formula	space group	method	remark	result
monoclinic Ir2CoRh	C2/m	DFT (PBE)	not the ground state	volume of the conventional unit cell 109.1 Å³; number of formula units Z 2; volume per atom 13.64 Å³
monoclinic SnGe2O6	C2/c	rigid-ion Morse (force field)	-	volume of the conventional unit cell (Z = 4) 492.9 Å³
B4 magnesium oxide	-	SevenNet-l3i5 (machine-learned potential)	-	volume of the conventional unit cell (Z = 2) 48.84 Å³; volume per atom 12.21 Å³
Na2S2O6	P321	DFT (r2SCAN)	-	volume of the conventional unit cell (Z = 3) 416.4 Å³; volume per atom 13.88 Å³
monoclinic ZnSrSb	C2/m	hybrid DFT (HSE06)	-	volume of the conventional unit cell (12 atoms) 358.5 Å³; volume per atom 29.87 Å³
rhombohedral FeMgO2	R-3m	DFT (PBE)	-	volume of the conventional unit cell (hexagonal axes) 117.4 Å³; number of formula units Z 3; volume per atom 9.785 Å³
cubic thallium hexachlorostannate	Fm-3m	DFT (PBEsol)	-	volume of the conventional unit cell (36 atoms) 960.1 Å³
rhombohedral YLiO2	R-3m	DFT (r2SCAN)	-	volume of the conventional unit cell (hexagonal axes) 180.4 Å³; number of formula units Z 3
monoclinic CrBaF7	P21/c	r²SCAN+U	-	volume of the conventional unit cell 510.8 Å³; number of atoms in the cell 36
cubic potassium thioantimonate	I-43m	DFT (PBEsol)	-	volume of the conventional unit cell 445.6 Å³; number of formula units Z 2
Sc2TiO5	Cmc21	DFT (r2SCAN)	-	volume of the conventional unit cell 398.7 Å³; number of atoms in the cell 32
monoclinic MoTa7	C2/m	PET-OMat-S (machine-learned potential)	-	volume of the conventional unit cell 286.9 Å³; number of atoms in the cell 16; volume per atom 17.93 Å³
SrAuP	P-6m2	DFT (PBEsol)	-	volume of the conventional unit cell (3 atoms) 67.73 Å³
orthorhombic Sc2CaTeO7	Cmcm	DFT (r2SCAN)	-	volume of the conventional unit cell 528.9 Å³; number of formula units Z 4
cubic Ir6Sr4O19	I23	DFT (r2SCAN)	-	volume of the conventional unit cell 797.5 Å³; number of atoms in the cell 58
Y2PTe	Cmcm	PET-MAD-S 1.6 (machine-learned potential)	-	volume of the conventional unit cell 421.4 Å³; number of formula units Z 4
orthorhombic GaAlZn2Y	Pma2	PET-OMat-S (machine-learned potential)	-	volume of the conventional unit cell (Z = 4) 370.2 Å³; volume per atom 18.51 Å³
rhombohedral bismuth ferrite	R3m	DFT (PBEsol)	-	volume of the conventional unit cell (hexagonal axes, Z = 3) 175.3 Å³
trigonal tin carbide	P3m1	MACE-MPA-0 (machine-learned potential)	-	volume of the conventional unit cell 101.1 Å³; number of formula units Z 3
tetragonal SnGe2SiTe8	P-4	DFT (r2SCAN)	doubtful: it relaxed to a cell whose proportions differ from the given one's by over 8%	volume of the conventional unit cell 443.0 Å³; number of formula units Z 1
monoclinic CdSbP	C2	DFT (r2SCAN)	-	volume of the conventional unit cell (Z = 4) 323.1 Å³
jeppeite (potassium hexatitanate)	-	AM05	-	volume of the conventional unit cell 530.9 Å³; number of atoms in the cell 42
lautite (CuAsS)	Pnma	DFT (PBE)	-	volume of the conventional unit cell (12 atoms) 240.7 Å³
monoclinic Pd6Ba3P3SbAs2	Cm	DFT (PBEsol)	-	volume of the conventional unit cell (Z = 2) 640.9 Å³; volume per atom 21.36 Å³